[GGA-PBEsol] In5P2As3 (space group Cm): unit cell volume = 540.6 Å³, number of formula units Z = 2
[r2SCAN+rVV10] CsPbBr3 (space group P4/mbm): unit cell volume = 395.0 Å³, number of atoms in the cell = 10
[HSE06 hybrid DFT] CsGaP (space group Immm): unit cell volume = 403.1 Å³, number of formula units Z = 4
[r2SCANh] Ag7Cd4PdGe4S16 (space group P1): unit cell volume (Z = 1) = 728.0 Å³
[r2SCANh] LaCoN3 (space group C2/m): unit cell volume (Z = 4) = 313.0 Å³
[DFT-LDA] α-bismuth triselenide: unit cell volume (hexagonal axes, 15 atoms) = 407.9 Å³
[HSE06 hybrid DFT] Rb2SnBrCl3I2 (space group Fmm2): unit cell volume (Z = 4) = 1336 Å³
[r2SCAN meta-GGA] rock salt niobium(IV) carbide: unit cell volume (8 atoms) = 90.05 Å³
[r2SCAN+U+rVV10] InVCl3 (space group R-3): unit cell volume (hexagonal axes, 30 atoms) = 804.0 Å³
[r2SCAN meta-GGA] Ti3Ru4Al (space group R-3m): unit cell volume (hexagonal axes) = 338.6 Å³, number of formula units Z = 3
[PET-OMat-S (machine-learned potential)] V3MnIr4 (space group Cmmm): unit cell volume = 218.9 Å³, number of atoms in the cell = 16, volume per atom = 13.68 Å³
[r2SCAN+rVV10] TiMoB (space group Cmcm): unit cell volume (12 atoms) = 145.0 Å³
[r2SCAN meta-GGA] bcc indium metal: unit cell volume = 53.19 Å³, number of atoms in the cell = 2, volume per atom = 26.59 Å³
[r2SCAN meta-GGA] Ti4TaMn (space group C2/m): unit cell volume (Z = 2) = 190.0 Å³
[r2SCAN meta-GGA] ScPd (space group Pm-3m): unit cell volume (Z = 1) = 35.74 Å³
[r2SCAN+rVV10] Y2ZnSe4 spinel: unit cell volume (56 atoms) = 1486 Å³
[DFT-LDA] Mg2PtGa (space group F-43m): unit cell volume (Z = 4) = 250.6 Å³
[GGA-PBE] L1₂-ordered AgPt3: unit cell volume (Z = 1) = 63.84 Å³, volume per atom = 15.96 Å³
[PBE+D3(BJ)] Cd2Zr2P3Cl3 (space group C2/m): unit cell volume = 449.2 Å³, number of atoms in the cell = 20
[GGA-PBEsol] Ba9Ge4O (space group I4/m): unit cell volume (Z = 2) = 978.1 Å³
[GGA-PBEsol] TiRu4Si3 (space group Pmmm): unit cell volume = 101.7 Å³, number of formula units Z = 1
[r2SCAN+rVV10] lithium zinc thiophosphate (LiZnPS4) (space group I-4): unit cell volume (14 atoms) = 275.5 Å³
[PET-OMAD-S (machine-learned potential)] La2In2TeSe3 (space group Pm): unit cell volume = 215.8 Å³, number of formula units Z = 1
[r2SCAN meta-GGA] Mo2WPt6Cu3 (space group Cmmm): unit cell volume (Z = 2) = 343.4 Å³